1. Ca4Rh5Pt3 in R-3m: DFT (PBE) ΔE$_f$ -0.6 eV atom⁻¹
2. ordered GeSe$_{0.5}$S$_{1.5}$ in C2: r2SCANh ΔE$_f$ -0.4 eV atom⁻¹